Simulation summary

r2SCAN+SOC gives Ba5Mg [P4/mmm] a unit cell volume (Z = 1) of 353.5 Å³ and a volume per atom of 58.92 Å³.
PET-OMAD-S (machine-learned potential) gives hexagonal Na3Sb [P6_3/mmc, hexagonal] a volume of the unit cell of 231.2 Å³, a number of atoms in the cell of 8 and a volume per atom of 28.91 Å³.
r2SCAN+rVV10 gives Cu(NH3)5F2·NH3 [P21] a unit-cell volume of 394.7 Å³ and a number of formula units Z of 2.
r2SCAN+rVV10 gives CsInI2 [P4/mmm] a conventional cell volume of 164.6 Å³ and a number of formula units Z of 1.